First-principles data

formula	space group	theory	result
MgNi2Sn	Fm-3m	r²SCAN	Drude plasma frequency 6.5 eV; square root of the mean-square Fermi velocity 0.70 ×10⁶ m/s; logarithmic average phonon frequency ω_log 13 meV; coupling-weighted RMS phonon energy 16 meV; Eliashberg function moment 2∫ω α²F(ω) dω 80 meV²; phonon energy at which the cumulative electron-phonon coupling λ(ω) reaches half its total 13 meV
Hf2Pd	No. 139	PBEsol + spin-orbit coupling	Drude plasma frequency 4.6 eV; square root of the mean-square Fermi velocity 0.53 ×10⁶ m/s; logarithmic average phonon frequency ω_log 11 meV; coupling-weighted RMS phonon energy 13 meV; Eliashberg function moment 2∫ω α²F(ω) dω 54 meV²; phonon energy at which the cumulative electron-phonon coupling λ(ω) reaches half its total 11 meV
NiAs-type RhTe	-	r²SCAN	Drude plasma frequency 5.7 eV; square root of the mean-square Fermi velocity 0.65 ×10⁶ m/s; density of states at the Fermi level for both spins 0.58 per eV per atom; total e–ph coupling constant 0.64; transport electron-phonon coupling constant 0.72; phonon energy ħω where cumulative λtr(ω) reaches λtr/2 12 meV
Ag2BaPd3	No. 191	r²SCAN	ωp (E ∥ a) 3.5 eV; ωp (E ∥ c) 4.2 eV